First-principles data

| Crystal | Symmetry | Theory | Remark | Result |
|---|---|---|---|---|
| Sr2MgCrO6 | I4/m, no. 87 | PET-MAD-S 1.6 (machine-learned potential) | doubtful | conventional cell volume 229.5 Å³; number of atoms in the cell 20 |
| Tl2ThCl6 | P312, no. 149 | r²SCAN+rVV10 | - | conventional cell volume (9 atoms) 296.9 Å³ |
| zircon ThGeO4 | - | MACE-MPA-0 (machine-learned potential) | - | conventional cell volume (24 atoms) 351.4 Å³; volume per atom 14.64 Å³ |
| TiRhCuSi2 | I-4m2, no. 119 | PET-OMat-S (machine-learned potential) | - | conventional cell volume 142.2 Å³; number of atoms in the cell 10 |
| NiAuPd3Ag | P-6m2, no. 187 | r2SCAN | - | conventional cell volume (6 atoms) 92.56 Å³ |
| SrAl4O7 | C2/c, no. 15 | r²SCAN+rVV10 | - | conventional cell volume (Z = 4) 623.5 Å³ |
| HfAl5 | Cmmm | vdW-DF-cx | - | conventional cell volume (12 atoms) 202.4 Å³ |
| Ag3Ga2FeSeS5 | P1, no. 1 | PBEsol | - | conventional cell volume 506.8 Å³; number of formula units Z 2 |
| BaZnCdGa2 | C2, no. 5 | PET-OMAD-S (machine-learned potential) | - | conventional cell volume 227.3 Å³; number of formula units Z 2 |
| PrGdH2Br4 | P-6m2, no. 187 | r²SCAN+rVV10 | - | conventional cell volume 188.5 Å³; number of formula units Z 1 |
| Cu2Al | Cmcm, no. 63 | PBEsol | - | conventional cell volume (Z = 4) 146.9 Å³; volume per atom 12.24 Å³ |
| Y5N4 | R-3m | r2SCAN | - | conventional cell volume (hexagonal axes) 1349 Å³; number of formula units Z 9 |
| Sc3Zr3MnBi2 | P-62m, no. 189 | PBEsol | - | conventional cell volume 197.9 Å³; number of atoms in the cell 9 |
| V3Al2B2 | Cmmm, no. 65 | r2SCAN | - | conventional cell volume 161.4 Å³; number of formula units Z 2 |
| Ni2GaSi2 | I4/mmm, no. 139 | r2SCAN | - | conventional cell volume 122.6 Å³; number of atoms in the cell 10 |
| Cd2La2Sb2N | I4/mmm, no. 139 | r²SCAN+D3(BJ) | - | conventional cell volume 356.1 Å³; number of atoms in the cell 14 |